DFT results

Task: estimate the r2SCAN result for Ru2Os8B13H in R3m.
Answer: reflectance at 58.4 nm by TDDFT 42.0 %, reflectance at 30.4 nm by TDDFT 1.67 %, depth of absorption at 58.4 nm by TDDFT 4.8 nm and depth of absorption at 30.4 nm by TDDFT 21.8 nm

Task: estimate the LDA result for Rh1 Ru2 in Cmcm, No. 63.
Answer: reflectance at 58.4 nm by TDDFT 31.6 %, reflectance at 30.4 nm by TDDFT 0.99 %, depth of absorption at 58.4 nm by TDDFT 3.8 nm and depth of absorption at 30.4 nm by TDDFT 17.2 nm

Task: estimate the r2SCAN result for Ir8 Ni1 Rh1 in P4/m, No. 83.
Answer: reflectance at 58.4 nm by TDDFT 28.6 %, reflectance at 30.4 nm by TDDFT 3.06 %, depth of absorption at 58.4 nm by TDDFT 3.7 nm and depth of absorption at 30.4 nm by TDDFT 13.9 nm

Q: What does r2SCAN give for polyethylene (CH$_2$) in Pnma, No. 62?
A: The reflectance at 58.4 nm by TDDFT is 9.2 %, the reflectance at 30.4 nm by TDDFT is 0.49 %, the depth of absorption at 58.4 nm by TDDFT is 11.0 nm and the depth of absorption at 30.4 nm by TDDFT is 48.5 nm.

Q: What does r2SCAN give for Ru3Os9B14H2 in P3m1?
A: The reflectance at 58.4 nm by TDDFT is 40.8 %, the reflectance at 30.4 nm by TDDFT is 1.72 %, the depth of absorption at 58.4 nm by TDDFT is 4.7 nm and the depth of absorption at 30.4 nm by TDDFT is 20.6 nm.

Q: What does LDA give for B2 C1 Ir2 U1 in I4/mmm, No. 139?
A: The reflectance at 58.4 nm by TDDFT is 19.5 %, the reflectance at 30.4 nm by TDDFT is 2.38 %, the depth of absorption at 58.4 nm by TDDFT is 5.9 nm and the depth of absorption at 30.4 nm by TDDFT is 16.1 nm.